Computed values

HfWNbC3 [P3m1] by r2SCAN meta-GGA → calculated energy band gap 0.00 eV
FeSi(100) grown on Er2O2Se(0001) by r²SCAN+rVV10 with HSE06 band edges (remark: 4f levels left out) → VBO (FeSi relative to Er2O2Se) 0.62 eV, CBO (FeSi relative to Er2O2Se) -0.90 eV